Calculated properties

| Crystal | Symmetry | Theory | Result | lab value |
|---|---|---|---|---|
| Y3Pd5Ag | P63/mcm, #193 | DFT-r2SCAN | distance to the convex hull 57 meV atom⁻¹; E_coh 4.75 eV/atom; total DOS at the Fermi energy 0.43 per eV per atom; γ_band 9.18 mJ/(mol K²); mass density 8.65 g/cm3 | - |
| Ba4Pt3Ag | Pmm2, #25 | DFT-r2SCAN | distance to the convex hull 31 meV atom⁻¹; E_coh 4.22 eV/atom; total DOS at the Fermi energy 0.31 per eV per atom; γ_band 5.84 mJ/(mol K²); mass density 8.34 g/cm3; spin-orbit-corrected formation energy per atom -0.666 eV/atom | - |
| CaNi2Al3 | P6/mmm, #191 | DFT-r2SCAN | distance to the convex hull 80 meV atom⁻¹; E_coh 4.17 eV/atom; total DOS at the Fermi energy 0.63 per eV per atom; γ_band 8.88 mJ/(mol K²); mass density 4.09 g/cm3 | - |
| MgRh2Al | P4/mmm, #123 | DFT-r2SCAN | distance to the convex hull 15 meV atom⁻¹; E_coh 4.92 eV/atom; total DOS at the Fermi energy 0.29 per eV per atom; γ_band 2.76 mJ/(mol K²); mass density 7.74 g/cm3 | - |
| Sc6CSe3 | P21/c, #14 | DFT-r2SCAN | distance to the convex hull 91 meV atom⁻¹; E_coh 5.15 eV/atom; total DOS at the Fermi energy 0.65 per eV per atom; γ_band 15.4 mJ/(mol K²); mass density 4.49 g/cm3 | - |
| RhCu6Au | P4/mmm | DFT-r2SCAN | distance to the convex hull 7 meV atom⁻¹; E_coh 4.04 eV/atom; total DOS at the Fermi energy 0.43 per eV per atom; γ_band 8.08 mJ/(mol K²); mass density 11.25 g/cm3; spin-orbit-corrected formation energy per atom -0.020 eV/atom | - |
| Ca3RhZn | Pmmn, #59 | DFT-r2SCAN | distance to the convex hull 36 meV atom⁻¹; E_coh 2.95 eV/atom; total DOS at the Fermi energy 0.51 per eV per atom; γ_band 6.00 mJ/(mol K²); mass density 3.62 g/cm3 | - |
| Th3B2C3 | P2/m | DFT-r2SCAN | distance to the convex hull 4 meV atom⁻¹; E_coh 7.17 eV/atom; total DOS at the Fermi energy 0.30 per eV per atom; γ_band 5.60 mJ/(mol K²); mass density 9.66 g/cm3; spin-orbit-corrected formation energy per atom -0.543 eV/atom | density = 9.94 g/cm³ (from unit cell) |
| Hf2NiAsP | P63/mmc | DFT-r2SCAN | distance to the convex hull 7 meV atom⁻¹; E_coh 5.88 eV/atom; total DOS at the Fermi energy 0.17 per eV per atom; γ_band 1.95 mJ/(mol K²); mass density 10.67 g/cm3; spin-orbit-corrected formation energy per atom -1.148 eV/atom | - |
| TiTa14W | Cmmm, #65 | DFT-r2SCAN | distance to the convex hull 21 meV atom⁻¹; E_coh 7.75 eV/atom; total DOS at the Fermi energy 1.21 per eV per atom; γ_band 45.6 mJ/(mol K²); mass density 16.1 g/cm3; spin-orbit-corrected formation energy per atom -0.003 eV/atom | - |
| Y3Ni3Al8 | C2/m | DFT-r2SCAN | distance to the convex hull 96 meV atom⁻¹; E_coh 4.48 eV/atom; total DOS at the Fermi energy 0.40 per eV per atom; γ_band 13.3 mJ/(mol K²); mass density 4.53 g/cm3 | - |
| CrRh3Ga2 | Cmmm, #65 | DFT-r2SCAN | distance to the convex hull 27 meV atom⁻¹; E_coh 4.81 eV/atom; total DOS at the Fermi energy 0.68 per eV per atom; γ_band 9.60 mJ/(mol K²); mass density 10.15 g/cm3 | - |
| Ra2SmReO6 | Fm-3m | DFT-r2SCAN | distance to the convex hull 0.0 meV atom⁻¹; total DOS at the Fermi energy 0.43 per eV per atom; γ_band 10.1 mJ/(mol K²); mass density 9.37 g/cm3; net moment of the non-4f electrons 0.00 μB per formula unit; spin-orbit-corrected formation energy per atom -2.791 eV/atom | - |
| FePd4Pt4 | I4/mmm, #139 | DFT-r2SCAN | distance to the convex hull 9 meV atom⁻¹; E_coh 5.01 eV/atom; total DOS at the Fermi energy 0.68 per eV per atom; γ_band 14.49 mJ/(mol K²); mass density 15.66 g/cm3; spin-orbit-corrected formation energy per atom -0.142 eV/atom | - |
| Sc3InP | Pm-3m, #221 | DFT-r2SCAN | distance to the convex hull 106 meV atom⁻¹; E_coh 4.43 eV/atom; total DOS at the Fermi energy 0.44 per eV per atom; γ_band 5.20 mJ/(mol K²); mass density 4.01 g/cm3 | - |
| Ca2La7 | P-31m, #162 | DFT-r2SCAN | distance to the convex hull 20 meV atom⁻¹; E_coh 3.50 eV/atom; total DOS at the Fermi energy 0.97 per eV per atom; γ_band 20.70 mJ/(mol K²); mass density 4.86 g/cm3 | - |